First-principles data

According to r²SCAN+rVV10, K3PaSn2Te6 (C2/m, #12) has an energy above hull of 0.0 meV/atom, a cohesive energy of 3.57 eV/atom, a density of 5.19 g/cm³ and a formation energy with spin-orbit coupling of -0.943 eV/atom.
According to DFT-r2SCAN, Hf4VN4 (I4/m, #87) has a resistivity times mean free path along worst axis of 26.8 ×10⁻¹⁶ Ω m² and a spin polarisation of current of -41 %.
At the DFT-PBEsol level, D022 VAl3 (I4/mmm) (-0.5% biaxial strain in the (110) plane) shows a lowest optical phonon at the zone centre (negative if imaginary) of 224.6 cm⁻¹.
According to DFT (LDA), Ga2AlB2Sb5 (Cm, #8) has a volume of 23.3 Å³/atom.
According to r²SCAN+rVV10, R-3m PtTe(0001) on top of P-4m2 AlInAs2(112) [zincblende (110)] (remark: this method failed a lab check: work of separation) has a work of separation of 0.39 J/m².
According to r²SCAN+rVV10, FrBiCdCl6 (P312) has an energy above hull of 40 meV/atom, a density of 3.86 g/cm³ and a formation energy with spin-orbit coupling of -1.489 eV/atom.
At the r²SCAN with HSE06 band edges level, a S-on-Zn antisite in ordered ZnSe0.875S0.125 (F-43m, #216) (16e site (0.62, 0.62, 0.62)) (remark: further charges may be stable) shows a zero phonon line (hole capture at charge -1) of 1.58 eV and a relaxation energy (hole capture at charge -1) of 1.05 eV.
At the DFT-r2SCAN level, Co4Si (I4/m) shows a mean spins with what they induce (Co) of 1.59 μB.
At the DFT-r2SCAN level, Mg4Rh2Bi5 (P2/m) shows a reflectance (450 nm) of 59 %, a reflectance (550 nm) of 68 %, a reflectance (633 nm) of 71 % and a reflectance (650 nm) of 72 %.
According to DFT-r2SCAN, Nb4Ni2C (Fd-3m) has a mean on site force constant (Nb) of 211 N/m, a mean on site force constant (Ni) of 124 N/m and a mean on site force constant (C) of 266 N/m.
According to DFT-r2SCAN, ZnTiNb2O8 (P2) has a formation energy of -2.80 eV/atom.
At the DFT (LDA) level, Sc2S3 (R-3, #148) (compare: structure) shows a volume in LDA of 20.39 Å³ per atom and a formation energy in LDA of -1.997 eV per atom. In the lab, Sc2S3 (Fddd) shows a formation enthalpy of -1171.5 kJ/mol (298 K).
At the DFT-r2SCAN level, the 57Fe Mössbauer spectrum of Li4Fe3V3W2O16 (P1) shows a mean isomer shift against α-iron of 0.79 mm/s.
According to DFT-r2SCAN, SrMgAu (P4/nmm, #129) has a bulk modulus of 42 GPa.
At the r²SCAN and HSE06 level, K2CuP2O7 (P-421m, #113) (remark: signs depend on the cell's orientation) shows a piezoelectric strain coefficient (d14) of 2.5 pC/N and a piezoelectric strain coefficient (d36) of -1.3 pC/N.
According to DFT-r2SCAN, Ba4Zr3TiO12 (P4/mmm, #123) (remark: has imaginary modes) has an electronic permittivity of 4.80, a refractive index of 2.19, a birefringence of 0.012, a reflectance below the gap of 0.139, an electronic polarisability of 38.3 Å³ per formula unit and a highest polar longitudinal frequency of 730 cm-1.
At the DFT-r2SCAN level, RaGe6N8 (Imm2, #44) shows an electron mass (along a) of 0.36 m_e, an electron mass (along c) of 0.79 m_e and an electron mass (along b) of 0.94 m_e.
At the DFT-r2SCAN level, Mn5Co4Ru (P4/mmm, #123) (remark: metallic, and in good metals electrons carry most of the heat) shows a bulk over shear modulus of 1.78, a longitudinal sound speed of 6.40 km/s, a transverse sound speed of 3.63 km/s, a mean sound speed of 4.03 km/s, a Debye temperature of 526 K and a minimum lattice thermal conductivity of 1.5 W/(m K).
According to DFT-PBEsol, BaAg2SnO4 (I222, #23) has a lowest optical phonon at the zone centre (negative if imaginary) of 72.26 cm⁻¹.
According to DFT-r2SCAN, Sr6Rh5O15 (R32, #155) has a mean field temperature of 193 K and a Curie Weiss temperature of 37 K.
According to DFT-r2SCAN, RbNaTeCl6 (P312, #149) (-3.6% axial strain along [1-100] at fixed cross-section) has a lowest optical phonon at the zone centre (negative if imaginary) of 14.41 cm⁻¹, a mean electronic relative permittivity of 2.835 and a long-wavelength refractive index (mean over directions) of 1.684.
At the DFT-r2SCAN level, Fe4CoNi (P-3m1, #164) shows a density of 8.20 g/cm³, an energy above competing phases of 28 meV/atom, a cohesive energy of 4.77 eV/atom and a states at Fermi level of 0.64 per eV per atom.
According to DFT-r2SCAN, La2Ag3AuSn4 (P-4m2, #115) has a unscreened plasma energy of free electrons of 4.05 eV, a least unscreened plasma energy over polarisations of 3.27 eV, a lowest plasmon of 11.85 eV, a plasmonic quality −ε1/ε2 at 633 nm of 0.04, a sunlight absorbed by an opaque piece of 42 % and a daylight through a 10 nm film of 24 %.
According to r²SCAN shifted to the HSE06 gap, Y3MgAlS7 (P63) has a refractive index at 589 nm (across c) of 2.54 and a refractive index at 589 nm (along c) of 2.55.
At the r²SCAN+rVV10 and r²SCAN level, TaCl4 (C2/m, #12) shows a strongest infrared line of 364 cm-1, a strongest infrared line's intensity of 272 km/mol, a total infrared intensity of 666 km/mol and a highest polar longitudinal frequency of 409 cm-1.
According to HSEsol, CIF3 (Cmc21, #36) (biaxially strained by +1.5% in the (010) plane, cell otherwise fixed) has a calculated smallest direct gap of 4.741 eV.
According to DFT-r2SCAN, V2CrFe (Fm-3m, #225) (remark: metallic, and in good metals electrons carry most of the heat) has an electronic thermal conductivity by Wiedemann Franz at 300 K (PBEsol) of 53 W/(m K), a bulk over shear modulus of 1.18, a longitudinal sound speed of 5.93 km/s, a transverse sound speed of 3.74 km/s, a mean sound speed of 4.12 km/s, a Debye temperature of 525 K and a minimum lattice thermal conductivity of 1.4 W/(m K).
At the vdW-DF-cx level, CsNbB2O6 (Pmn21, #31) shows a calculated least direct gap of 3.42 eV.
At the SevenNet-l3i5 (machine-learned potential) level, NiAu7 (Fm-3m, #225) shows a volume of 17.4 Å³/atom.
According to r²SCAN+rVV10, P63/mmc Os(10-10) on Fm-3m TiC(100) has a work of separation of 3.93 J/m², a shortest distance across of 2.01 Å and a contact potential of 0.571 eV.
According to PET-MAD-S 1.6 (machine-learned potential), Na4SrAs2 (R-3m, #166) has a volume of 25.4 Å³/atom.
According to r²SCAN+rVV10, I-4 Zr3Te(110) on F-43m BAs(110) has a shortest distance across of 2.29 Å and an interface dipole of -1.16 eV.